First-principles data

At the r2SCAN+U level, Ca3Al2Cr3O12 (Ia-3d) (remark: the crystal is unstable) shows an energy liberated by reaction with solid H2O of 1.60 eV per molecule.